DFT results

ZrTeO4 [Cmmm, no. 65] | GGA-PBEsol | unit-cell volume (12 atoms): 161.9 Å³
BaAuIn2Si [I4mm, no. 107] | PET-MAD-S 1.6 (machine-learned potential) | cell volume V: 252.0 Å³ | number of atoms in the cell: 10
InSb4F13 [I-4] | r²SCAN | cell volume: 596.9 Å³ | number of formula units Z: 2
CoNiSi4 [R-3m] | SevenNet-l3i5 (machine-learned potential) | unit-cell volume (hexagonal axes, Z = 3): 233.7 Å³
MoSi2-type Au2Al | r²SCAN | cell volume V: 98.23 Å³ | number of atoms in the cell: 6
Hg6Zn5CdSe4Te8 [Fmm2, no. 42] | Stillinger-Weber (force field) | unit cell volume (Z = 4): 2815 Å³ | volume per atom: 29.32 Å³
ZrTiO4 [Pmn21] | GGA-PBEsol | volume of the unit cell: 153.7 Å³ | number of atoms in the cell: 12
tetragonal YOF | LDA | cell volume V (Z = 2): 75.97 Å³ | volume per atom: 12.66 Å³
Cr4Sn3Ru(PO4)8 [Cm, no. 8] | r2SCAN+U | unit cell volume (96 atoms): 1122 Å³
GaAlPSb [P-4m2, no. 115] | WC | unit cell volume: 195.3 Å³ | number of atoms in the cell: 8
Ti2MoPb [P4/mmm, no. 123] | r2SCAN+rVV10 | unit cell volume: 70.60 Å³ | number of formula units Z: 1
CaMg2Sb2 [P-3m1, no. 164] | PET-MAD-S 1.6 (machine-learned potential) | unit cell volume: 142.1 Å³ | number of formula units Z: 1
LaNi2Bi2 [P4/nmm, no. 129] | r²SCAN | unit cell volume: 220.6 Å³ | number of atoms in the cell: 10 | volume per atom: 22.06 Å³
CaZn2Sb2 [P-3m1, no. 164] | r²SCAN | conventional cell volume (5 atoms): 127.8 Å³
La2NiSnS6 [P21/c] | r2SCAN+rVV10 | unit-cell volume: 822.0 Å³ | number of formula units Z: 4 | volume per atom: 20.55 Å³
YbBr2 [Fm-3m, no. 225] | r²SCAN | unit cell volume (12 atoms): 360.6 Å³